Formula; Symmetry; Theory; Result
monoclinic MnFeNb4O12; P2_1, No. 4; r2SCAN+U; "44 component of the elastic stiffness tensor in Voigt notation 60.7 GPa; 55 component of the elastic stiffness tensor in Voigt notation 69.9 GPa; 66 component of the elastic stiffness tensor in Voigt notation 56.6 GPa; 15 component of the elastic stiffness tensor in Voigt notation 1.5 GPa; 25 component of the elastic stiffness tensor in Voigt notation 1.0 GPa; 35 component of the elastic stiffness tensor in Voigt notation 0.6 GPa"
MnSe; P63mc; r2SCAN and HSE06; "11 component of the elastic stiffness tensor in Voigt notation 70.9 GPa; 12 component of the elastic stiffness tensor in Voigt notation 42.8 GPa; 13 component of the elastic stiffness tensor in Voigt notation 40.3 GPa; 33 component of the elastic stiffness tensor in Voigt notation 82.8 GPa; 44 component of the elastic stiffness tensor in Voigt notation 12.5 GPa"
orthorhombic Sc2Ru3In; Cmmm, No. 65; r2SCAN; "44 component of the elastic stiffness tensor in Voigt notation 74.9 GPa; 55 component of the elastic stiffness tensor in Voigt notation 75.9 GPa; 66 component of the elastic stiffness tensor in Voigt notation 67.9 GPa"
tetragonal TaCuGe2; P4/nmm, No. 129; r2SCAN; "11 component of the elastic stiffness tensor in Voigt notation 259 GPa; 12 component of the elastic stiffness tensor in Voigt notation 129 GPa; 13 component of the elastic stiffness tensor in Voigt notation 113 GPa; 33 component of the elastic stiffness tensor in Voigt notation 223 GPa; 44 component of the elastic stiffness tensor in Voigt notation 89.1 GPa; 66 component of the elastic stiffness tensor in Voigt notation 114 GPa"
cubic Ni2FeO4; Fd-3m, No. 227; r2SCAN+U; "11 component of the elastic stiffness tensor in Voigt notation 235 GPa; 12 component of the elastic stiffness tensor in Voigt notation 173 GPa; 44 component of the elastic stiffness tensor in Voigt notation 82.4 GPa"
tetragonal PrRu4B4; I4_1/acd, No. 142; r2SCAN; "11 component of the elastic stiffness tensor in Voigt notation 427 GPa; 12 component of the elastic stiffness tensor in Voigt notation 143 GPa; 13 component of the elastic stiffness tensor in Voigt notation 172 GPa; 33 component of the elastic stiffness tensor in Voigt notation 412 GPa; 44 component of the elastic stiffness tensor in Voigt notation 116 GPa; 66 component of the elastic stiffness tensor in Voigt notation 89.7 GPa"
Y3Si5ON9; Pbcm; r2SCAN; "44 component of the elastic stiffness tensor in Voigt notation 117 GPa; 55 component of the elastic stiffness tensor in Voigt notation 119 GPa; 66 component of the elastic stiffness tensor in Voigt notation 112 GPa"
monoclinic ordered Ba3PI1.5Br0.5; C2/m, No. 12; r2SCAN+rVV10; "44 component of the elastic stiffness tensor in Voigt notation 25.4 GPa; 55 component of the elastic stiffness tensor in Voigt notation 25.5 GPa; 66 component of the elastic stiffness tensor in Voigt notation 17.4 GPa; 15 component of the elastic stiffness tensor in Voigt notation -11.9 GPa; 25 component of the elastic stiffness tensor in Voigt notation 11.9 GPa; 35 component of the elastic stiffness tensor in Voigt notation 0.4 GPa"
monoclinic PbTiO3; C2/c, No. 15; r2SCAN; "44 component of the elastic stiffness tensor in Voigt notation 32.8 GPa; 55 component of the elastic stiffness tensor in Voigt notation 32.6 GPa; 66 component of the elastic stiffness tensor in Voigt notation 25.0 GPa; 15 component of the elastic stiffness tensor in Voigt notation -1.9 GPa; 25 component of the elastic stiffness tensor in Voigt notation -10.8 GPa; 35 component of the elastic stiffness tensor in Voigt notation 14.2 GPa"
orthorhombic La2GaTe; Cmcm, No. 63; r2SCAN+rVV10; "11 component of the elastic stiffness tensor in Voigt notation 94.4 GPa; 12 component of the elastic stiffness tensor in Voigt notation 33.6 GPa; 13 component of the elastic stiffness tensor in Voigt notation 44.6 GPa; 22 component of the elastic stiffness tensor in Voigt notation 111 GPa; 23 component of the elastic stiffness tensor in Voigt notation 28.8 GPa; 33 component of the elastic stiffness tensor in Voigt notation 91.9 GPa"
triclinic C4H5O4NS; P-1, No. 2; r2SCAN+rVV10; "44 component of the elastic stiffness tensor in Voigt notation 10.4 GPa; 55 component of the elastic stiffness tensor in Voigt notation 7.2 GPa; 66 component of the elastic stiffness tensor in Voigt notation 12.3 GPa; 14 component of the elastic stiffness tensor in Voigt notation 2.5 GPa; 15 component of the elastic stiffness tensor in Voigt notation 1.2 GPa; 16 component of the elastic stiffness tensor in Voigt notation 5.4 GPa"
orthorhombic ZrNiCu; Cmcm, No. 63; r2SCAN; "44 component of the elastic stiffness tensor in Voigt notation 44.2 GPa; 55 component of the elastic stiffness tensor in Voigt notation 88.2 GPa; 66 component of the elastic stiffness tensor in Voigt notation 69.2 GPa"
tetragonal Cu3Ga; I4/mmm, No. 139; r2SCAN; "11 component of the elastic stiffness tensor in Voigt notation 171 GPa; 12 component of the elastic stiffness tensor in Voigt notation 133 GPa; 13 component of the elastic stiffness tensor in Voigt notation 142 GPa; 33 component of the elastic stiffness tensor in Voigt notation 165 GPa; 44 component of the elastic stiffness tensor in Voigt notation 79.3 GPa; 66 component of the elastic stiffness tensor in Voigt notation 82.3 GPa"
monoclinic MoFeNi; C2/m, No. 12; r2SCAN; 46 component of the elastic stiffness tensor in Voigt notation -36.4 GPa
hexagonal Cs3NbCl8; P6_3mc, No. 186; r2SCAN+rVV10; "11 component of the elastic stiffness tensor in Voigt notation 24.3 GPa; 12 component of the elastic stiffness tensor in Voigt notation 14.4 GPa; 13 component of the elastic stiffness tensor in Voigt notation 7.7 GPa; 33 component of the elastic stiffness tensor in Voigt notation 22.8 GPa; 44 component of the elastic stiffness tensor in Voigt notation 4.9 GPa"
orthorhombic Zr2AlSi2; Immm, No. 71; r2SCAN; "44 component of the elastic stiffness tensor in Voigt notation 90.7 GPa; 55 component of the elastic stiffness tensor in Voigt notation 119 GPa; 66 component of the elastic stiffness tensor in Voigt notation 90.5 GPa"